DFT results

| Crystal | Symmetry | System | Functional | Remark | Maximum zone-center phonon frequency (no LO-TO splitting) [1/cm] |
|---|---|---|---|---|---|
| Au₂InSeS₂ | Cc | - | PET-OMAD-S (machine-learned potential) | without LO-TO splitting | 347 |
| eta-AuSn₄ | Ccce | +3% uniaxial strain along [100] | MACE-MPA-0 (machine-learned potential) | without LO-TO splitting | 122 |
| Hf₃Fe₄In | R3̄m | - | MACE-MPA-0 (machine-learned potential) | without LO-TO splitting | 218 |
| Y2PdAg | P4/mmm | - | PBEsol | without LO-TO splitting | 174 |
| SrMgGa2Al | I-4m2 | - | PET-OMAD-S (machine-learned potential) | without LO-TO splitting | 256 |
| Al2GaB2P5 | Cm | +1.5% uniaxial strain along [010] | PET-OMAD-S (machine-learned potential) | without LO-TO splitting | 685 |
| ZrCu2Zn | Fm-3m | - | HSE06 | without LO-TO splitting | 220 |
| In4Se3S | R3m | +1% uniaxial strain along [11-20] | r2SCAN+D3(BJ) | without LO-TO splitting | 265 |